formula & space group & method & result \\
\hline
Ta$_2$CO & P$\bar{3}$m1 & HSE06 hybrid DFT & volume 11.2 Å³ per atom \\
Cs$_6$NpO$_6$ & R$\bar{3}$ & r2SCAN meta-GGA & mean electron mass 1.50 electron masses \\